{"compound": "Ti3N", "space_group": "R-3c", "method": "r²SCAN", "cell volume (hexagonal axes) [Å³]": 330.2, "number of atoms in the cell": 24}